DFT results

AuNb2S6 [C2/m] / r²SCAN+rVV10 (remark: metallic, and in good metals electrons carry most of the heat) / bulk over shear modulus 1.77 / longitudinal sound speed 3.92 km/s / transverse sound speed 2.22 km/s / mean sound speed 2.47 km/s / Debye temperature 272 K / minimum lattice thermal conductivity 0.64 W/(m K)
L12 FeNi3 [Pm-3m] / r²SCAN / mean linear thermal expansion (1000 K) 11.3 ppm/K / mean linear thermal expansion (1300 K) 11.3 ppm/K
BiIrO8Zn2 [Cmmm] / r²SCAN / absorption of a small sphere in water (400 to 700 nm) 17 μm²/μm³ / absorption of a small sphere in water (700 to 1350 nm) 6.5 μm²/μm³
IrLaSn2 [Cmcm] / r²SCAN / shear modulus 36.6 GPa / Young's modulus 97.2 GPa / Poisson ratio 0.33 / density 9.92 g/cm³ / hydrostatic bulk modulus 90.1 GPa / universal anisotropy index 1.3
Cu2NbS4Tl [Ama2] / SevenNet-0 (machine-learned potential) / formation energy -0.63 eV/atom
β-Al0.25In0.5Ga1.25O3/β-(Al0.125Ga0.875)2O3, strained to β-Ga2O3 (010) / a dielectric-dependent hybrid + SOC (remark: this method failed a lab check: barrier for holes) / hole barrier from the first layer into the second 0.121 eV
MoRu2V3 [Cmmm] / r²SCAN / resistivity times mean free path along worst axis 12.4 ×10⁻¹⁶ Ω m²
AsS6Sb3 [Pmc2_1], holes / r²SCAN + SOC (remark: The undoped crystal's own electrons and holes change the coefficient by 10 μV/K or more up to 10¹⁸ per cm³ at 900 K, and the second set's often at heavier doping and lower temperature too. Those values hang on the gap, and on giving electrons and holes the same relaxation time. r2SCAN usually makes a gap too narrow. HSE06 gives these bands a gap of 1.42 eV) / Seebeck coefficient at 900 K (doping 1e+18 per cm³) 330 μV/K / Seebeck coefficient at 900 K (doping 1e+19 per cm³) 543 μV/K / Seebeck coefficient at 900 K (doping 1e+20 per cm³) 353 μV/K / Seebeck coefficient at 900 K (doping 1e+21 per cm³) 168 μV/K
Ta3FeAl2C [Fd-3m] / r²SCAN / calculated band gap with spin-orbit coupling 0.00 eV
Br2CaO [Cm] / r²SCAN / nearest neighbours (O–Br) 1.88 Å / nearest neighbours (Ca–O) 2.37 Å / nearest neighbours (Ca–Br) 2.93 Å
NiRb2S4Ti [P-1] / r²SCAN+rVV10 / electron density of states mass 14 m_e / effective density of conduction states at 300 K 1.3e+21 per cm³ / distance to the next conduction band of its spin 0.00 eV / distance to the conduction bottom of the other spin 0.01 eV / hole mass 23 m_e / hole density of states mass 11 m_e
C4MoTi2V [R3m] / WC / density of states within about 0.2 eV of the Fermi level 0.458 states/eV per atom
TaMoTe4 [Pmn21] / r²SCAN+rVV10 / layer thickness between outermost nuclei 4.25 Å / layer spacing in the crystal 6.78 Å / shortest contact between layers 3.75 Å
molybdenite (MoS2) [P6_3/mmc], Cl-for-S substitution / HSE06 (remark: further charges may be stable; The perfect crystal gains by a distortion that a defect or a carrier set off in another calculation, so it is probably unstable at 0 K, and these numbers are for the undistorted form) / transition level above valence band (+1/0) 0.91 eV / transition level below conduction band (+1/0) 0.44 eV
Pd [Im-3m] / r²SCAN / formation energy 0.05 eV/atom
Ba12CsO12 [Fmmm] / r²SCAN+rVV10 / mean surface energy of the equilibrium shape 0.20 J/m² / share of the equilibrium shape on its main form of face 68 %
Na2HfSi2O7 [P-1], Al on Hf's site / r²SCAN with HSE06 band edges (remark: further charges may be stable) / emission width at 300 K (electron capture at charge 0) 0.88 eV
SrYPd2Al4 [Amm2] / r²SCAN / reflectance (450 nm) 51 % / reflectance (550 nm) 51 % / reflectance (633 nm) 51 % / reflectance (650 nm) 51 %
C6Cs2MnN6Na [P2_1/c] / r²SCAN / mean spins with what they induce (Mn) 2 μB
Mg5Sb4Sr [P-3m1] / r²SCAN / shear modulus 21 GPa / Young's modulus 54 GPa
zincblende BN, interstitial Fe diffusion, charge state 0, unpaired electrons: 2 / RPA+ on HSE06's orbitals (remark: this method missed its lab check) / migration barrier (in all three dimensions) 1.03 eV
CGa4N2O [I-42m] / PBEsol / calculated smallest direct gap 1.636 eV
AlC4Ti3 [Pm-3m] / r²SCAN / bulk modulus 246 GPa
La2PtS [R-3m] / r²SCAN+rVV10 / colour CIELAB (L*) 48 / colour CIELAB (a*) 9 / colour CIELAB (b*) -13 / colour CIELAB (C*) 15